First-principles data

(001) HfVP surface in I4/mmm / RPBE / H adsorption energy (RPBE) -0.38 eV
(011) TiMoAs2 surface in Pmc21 / RPBE / H adsorption energy (RPBE) -0.87 eV
MgCuGe in P4/nmm, (001) surface / RPBE / H adsorption energy (RPBE) 0.14 eV
(11-20) MnFeCo4Ge2 surface in R-3m / RPBE / H adsorption energy (RPBE) -0.67 eV / N adsorption energy (RPBE) -0.51 eV / RPBE adsorption energy difference E_ads(H) − E_ads(N) -0.16 eV
(010) Y2Ru5B4 surface in Fmmm / RPBE / H adsorption energy (RPBE) -0.96 eV / O adsorption energy (RPBE) -2.20 eV / RPBE adsorption energy difference E_ads(H) − E_ads(O) 1.24 eV
(001) TiPt5P surface in P4/mmm / RPBE / H adsorption energy (RPBE) -0.14 eV
(112) U2Sn5Bi surface in Pmmm / RPBE / H adsorption energy (RPBE) 0.40 eV / *CO adsorption energy ΔE from RPBE -0.81 eV / RPBE adsorption energy of H relative to that of CO 1.21 eV
(001) USiAs surface in P21/m / RPBE / H adsorption energy (RPBE) 0.41 eV / *CO adsorption energy ΔE from RPBE -0.48 eV / RPBE adsorption energy of H relative to that of CO 0.89 eV